DFT results

r2SCAN+rVV10 run on HfNCl (R-3m), at 600 K finished: median speed (heat carriers along the best direction) = 2.3 km/s, median lifetime (heat carriers along the best direction) = 5.4 ps
LDA run on Ru2AgCu5 (P3m1) finished: calculated band gap = 0.00 eV
r2SCAN+rVV10 run on amorphous Si25Sb7Te68 (remark: a learned potential made the glass) finished: density = 4.720 g/cm³, Young's modulus = 16.989 GPa, mean coordination = 2.623, mean bond length = 2.613 Å, formation energy = 0.022 eV/atom
PET-OMat (a learned potential that was trained on PBE), at its own relaxed structure and not DFT's run on orthorhombic GeS finished: energy of formation = -0.25 eV/atom; vs measured: formation enthalpy = -69 kJ/mol (298 K)
SCAN run on L21 Ru2MnGa finished: lattice constant a = 5.928 Å; vs measured: a = 5.992 Å (L21, 298 K)
r2SCAN run on Ti4NbRh3 (P4/mmm) (remark: elastically unstable) finished: density = 8.02 g/cm³
PBEsol run on In2B4PSb5 (P3m1), +1.5% biaxial strain in the (0001) plane, other dimensions held finished: calculated band gap = 0.00 eV
r2SCAN+rVV10 shifted to the HSE06 gap run on AgAl5Te8 (P-42m) finished: refractive index at 589 nm (across c) = 3.03, refractive index at 589 nm (along c) = 3.08
r2SCAN run on Hf3CN2 (Immm) finished: states at the Fermi level per eV per atom of its element (Hf 5d) = 0.38, states at the Fermi level per eV per atom of its element (C 2p) = 0.096, states at the Fermi level per eV per atom of its element (N 2p) = 0.098
r2SCAN shifted to the HSE06 gap run on GdYS3 (Pnma) finished: refractive index at 589 nm (along a) = 2.88, refractive index at 589 nm (along b) = 2.87, refractive index at 589 nm (along c) = 2.93
HSE06 run on D024 TiPt3, substitutional Bi on the Pt site (Bi_Pt) (site 1 of 2), 1 in 24 finished: substitution energy = 3.23 eV
r2SCAN run on KAlF4 (P4/mmm) finished: hole mass (in the ab plane) = 9.6 m_e, hole mass (along c) = 3.4 m_e
r2SCAN run on Ag3PS4 (Pmn21) finished: longest distance from S to its first shell of neighbours = 2.071 Å
LDA run on NaAlAsH (P63mc), at 9 GPa finished: calculated smallest direct gap = 2.608 eV
r2SCAN+rVV10 run on CaYCuTeSe2 (Cmcm) finished: mean Bader basin volume (Ca) = 14.6 Å³, mean Bader basin volume (Y) = 15.2 Å³, mean Bader basin volume (Cu) = 14.9 Å³, mean Bader basin volume (Te) = 38.6 Å³, mean Bader basin volume (Se) = 34.0 Å³
r2SCAN+rVV10 shifted to the HSE06 gap run on MgCl2·12H2O (P21/c) finished: onset of direct absorption at 1 per μm = 7.05 eV, calculated onset above band gap = 0.11 eV, onset of direct absorption at 10 per μm = 7.84 eV, direct absorption at 589 nm = 0.00 per μm, efficiency of an ideal solar cell 0.5 μm thick by direct absorption = 0.0 %
r2SCAN run on Rb2LaYO4 (P2/m), on the lattice of K2LaYO4 finished: hole mass (harmonic mean over directions) = 1.049 m_e, median energy of the optical transitions = 9.851 eV
r2SCAN+rVV10 run on HfAu3 (Pmmn) finished: bulk modulus = 178 GPa
N12 run on Pb3Te4 (R-3m) (remark: doubtful: it includes the strain energy of another functional's geometry) finished: energy of formation = -0.15 eV/atom
r2SCAN run on Rb2MgSiTe4 (I-42m) finished: lattice thermal conductivity in its best direction at 300 K by the Boltzmann equation in r2SCAN = 1.52 W/(m K)
r2SCAN run on Rb3Li2GaMo4O16 (I-42d) finished: highest phonon frequency = 962 cm-1, mean phonon frequency = 358 cm-1, Debye temperature of the mean phonon frequency = 687 K, widest phonon gap = 299 cm-1, zero point energy = 66.6 meV/atom, isochoric specific heat at 298 K = 0.501 J/(g K)
r2SCAN run on Sc3GaS (Pnma) (remark: the magnetic order is undecided) finished: largest atomic moment = 0.13 μB, magnetisation = 0.08 T, size of the spin polarisation at Fermi level = 3 %
r2SCAN+rVV10 run on SrMnGe2S6 (C2/c) finished: volume = 24.7 Å³/atom
r2SCAN+rVV10 with HSE06 band edges run on Ba2P2Se6 (P21/c), substitutional Sb on the Se site (Sb_Se), site 4e at 0.33 0.52 0.26 finished: zero phonon line (electron capture at charge 0) = 1.74 eV, relaxation energy (electron capture at charge 0) = 0.33 eV, mean phonon energy (electron capture at charge 0) = 26 meV, lower bound on the Huang Rhys factor (electron capture at charge 0) = 12.7, classical barrier to nonradiative capture (electron capture at charge 0) = 1.53 eV, emission peak if radiative (electron capture at charge 0) = 1.41 eV